Computed values

DFT-r2SCAN predicts that BaCu2SiO4 (I4/mcm) has a cell volume V (32 atoms) of 518.1 Å³ and a volume per atom of 16.19 Å³.
rev-vdW-DF2 gives YOBr (P4/nmm) a unit cell volume of 121.2 Å³, a number of formula units Z of 2 and a volume per atom of 20.20 Å³.
DFT-r2SCAN predicts that Pb3CdSeTe3 (Cm, monoclinic) has a unit cell volume (16 atoms) of 515.9 Å³.
r2SCAN+D4 gives CdZn(OH)4 (P2_1, monoclinic) a unit cell volume of 178.2 Å³ and a number of atoms in the cell of 20.
PET-OMat-S (machine-learned potential) predicts that half-Heusler MgPdSb has a unit cell volume (12 atoms) of 256.7 Å³.
DFT-PBEsol gives Ag2NiAl3 (P3m1, trigonal) a volume of the conventional unit cell of 90.50 Å³ and a number of formula units Z of 1.
DFT-r2SCAN gives BaY2SnSe6 (Pnnm, orthorhombic) a volume of the conventional unit cell of 1160 Å³ and a number of atoms in the cell of 40.
DFT-r2SCAN gives CrNi2Pt (I-4m2) a unit cell volume of 98.40 Å³ and a number of atoms in the cell of 8.
r2SCAN+rVV10 predicts that CrPoBr (P2_1/m, monoclinic) has a volume of the unit cell (Z = 2) of 165.4 Å³.
DFT-PBEsol gives enargite Cu3AsS4 a cell volume (16 atoms) of 286.0 Å³.
DFT (LDA) gives Ba2GaVO6 (Fm-3m) a cell volume V (Z = 4) of 476.6 Å³.
SevenNet-0 (machine-learned potential) gives Fe2Co3Pd4 (C2/m) (remark: doubtful: it relaxed to a cell whose proportions differ from the given one's by over 8%) a volume of the conventional unit cell (18 atoms) of 240.6 Å³ and a volume per atom of 13.37 Å³.
DFT-r2SCAN gives Na3AlB4O9 (P2_1/m, monoclinic) a conventional cell volume of 357.0 Å³ and a number of formula units Z of 2.
DFT-r2SCAN gives Ta33Ni7Si8 (I422, tetragonal) a unit cell volume (Z = 2) of 1536 Å³.
DFT-PBE predicts that SrPt3Al2 (P6/mmm) has a conventional cell volume (6 atoms) of 111.8 Å³.
DFT-r2SCAN gives L12 PtPd3 a cell volume of 59.85 Å³ and a number of formula units Z of 1.
PET-OMAD-S (machine-learned potential) gives ZrIrCu (Cmcm, orthorhombic) a cell volume of 191.6 Å³ and a number of formula units Z of 4.
MACE-MPA-0 (machine-learned potential) predicts that IrPtNiAl3 (P4mm) has a cell volume V (6 atoms) of 80.40 Å³ and a volume per atom of 13.40 Å³.
r2SCAN+SOC predicts that TiPo (P6_3/mmc, hexagonal) has a conventional cell volume of 94.20 Å³, a number of formula units Z of 2 and a volume per atom of 23.55 Å³.
r2SCAN+rVV10 gives Ag2HgSnS4 (I-42m, tetragonal) a cell volume of 389.0 Å³, a number of atoms in the cell of 16 and a volume per atom of 24.31 Å³.
DFT-PBEsol predicts that BaCaZr2O6 (P4/mmm, tetragonal) has a cell volume of 142.4 Å³ and a number of formula units Z of 1.
PET-OMat-S (machine-learned potential) predicts that Cd3Zn2S5 (R3m) has a volume of the conventional unit cell (hexagonal axes, 30 atoms) of 711.1 Å³.
DFT-r2SCAN predicts that BiAlO3 (P21/m) has a cell volume of 131.2 Å³ and a number of atoms in the cell of 10.
DFT-PBE predicts that Ga2AsSb (R3m, rhombohedral) has a unit cell volume (hexagonal axes, 24 atoms) of 644.3 Å³ and a volume per atom of 26.85 Å³.
EAM (force field) predicts that PtNiAl2 (Pm-3m, cubic) has a cell volume (Z = 4) of 222.0 Å³.
DFT-PBE predicts that CaRuO2S (P4/mmm) has a unit cell volume (5 atoms) of 75.51 Å³ and a volume per atom of 15.10 Å³.
r2SCAN+rVV10 predicts that Tl2PdI4Br2 (P2_1/c, monoclinic) has a volume of the unit cell (Z = 2) of 599.6 Å³.
DFT (LDA) gives RbGaCuN2 (P-4m2, tetragonal) a cell volume V of 82.40 Å³ and a number of atoms in the cell of 5.
r2SCAN+rVV10 gives BaTm2CuO5 (Pnma, orthorhombic) a volume of the unit cell (36 atoms) of 467.3 Å³ and a volume per atom of 12.98 Å³.
DFT-r2SCAN gives Zn5OS4 (I-4) a unit cell volume of 1418 Å³, a number of formula units Z of 8 and a volume per atom of 17.73 Å³.
DFT-r2SCAN predicts that Ba6Te2S3Se (C2, monoclinic) has a unit cell volume (24 atoms) of 895.0 Å³.
PET-OMat-S (machine-learned potential) predicts that TaCu2 (Fd-3m, cubic) has a volume of the unit cell of 329.7 Å³ and a number of atoms in the cell of 24.